Calculated properties

compound; space group; theory; remark; result
Mg2GeSe4; I-42m; MS-PBEl; -; cell volume (14 atoms) 401.6 Å³
RhPt3; Fmmm; SCAN+rVV10; -; "conventional cell volume 230.3 Å³; number of formula units Z 4; volume per atom 14.39 Å³"
HfMnGe; Pnma; r²SCAN; -; unit-cell volume (12 atoms) 197.9 Å³
YLuO3; P3m1; PBE; -; "cell volume 66.83 Å³; number of formula units Z 1"
Au6In; R-3; PBEsol; -; cell volume V (hexagonal axes, 21 atoms) 371.0 Å³
ScCl3; R-3; BLYP; it relaxed far from the starting structure; unit cell volume (hexagonal axes, 24 atoms) 1211 Å³
SrCaTiSnO6; I-4; MACE-MPA-0 (machine-learned potential); -; "conventional cell volume 251.3 Å³; number of formula units Z 2"
YCu2F6; C2/m; r²SCAN+U; -; "unit cell volume 244.1 Å³; number of atoms in the cell 18"
LuLiSSe; C2/m; r²SCAN; -; unit cell volume (Z = 4) 363.0 Å³
Cu2Al3; P-3m1; vdW-DF-cx; -; "cell volume V 74.47 Å³; number of atoms in the cell 5; volume per atom 14.89 Å³"
Sr4SnSe2S3; R-3m; r²SCAN; -; volume of the unit cell (hexagonal axes, 30 atoms) 850.2 Å³
K2UNp2Se6; C2/m; r²SCAN+rVV10; -; "cell volume V 712.4 Å³; number of formula units Z 2; volume per atom 32.38 Å³"
SrZnO2; Cmcm; r²SCAN; -; "unit cell volume (Z = 4) 220.4 Å³; volume per atom 13.77 Å³"
MgH2; P6_3/mmc; r²SCAN; -; "conventional cell volume (Z = 2) 53.40 Å³; volume per atom 8.900 Å³"
NiZrF6; R-3; r²SCAN; -; volume of the unit cell (hexagonal axes, 24 atoms) 342.5 Å³
Mo2S3Te; P3m1; PBE+D3(BJ); -; "volume of the unit cell 112.8 Å³; number of formula units Z 1"
Pt8GeSi7; Pm; SevenNet-l3i5 (machine-learned potential); -; "conventional cell volume 249.9 Å³; number of formula units Z 1"
Ba5Hg; C2/m; PBEsol; -; "cell volume V 595.0 Å³; number of atoms in the cell 12"
Li2CdFeO3; P42/mnm; PBE+U; -; "cell volume V 350.0 Å³; number of formula units Z 4"
ordered Hf1.5Ti0.5CrIr; I4mm; PBEsol; -; "unit cell volume 253.3 Å³; number of atoms in the cell 16; volume per atom 15.83 Å³"
Na8CaIn6TiS16; P2/m; HSE06; -; volume of the unit cell (32 atoms) 672.6 Å³
ordered Cs0.5K0.5CdP; C2/m; PBEsol; -; "unit cell volume 352.6 Å³; number of atoms in the cell 12"
Rb2GeTeO6; R3; r²SCAN; -; unit cell volume (hexagonal axes, 30 atoms) 464.7 Å³
CrRh; Pmma; PBEsol; -; "volume of the conventional unit cell 49.56 Å³; number of atoms in the cell 4"